DFT results

When RhIr2Ta3Zr6 [Cmmm] is calculated with LDA, the D(E) averaged from about 0.4 eV below to about 0.4 eV above EF is 0.903 states/eV per atom.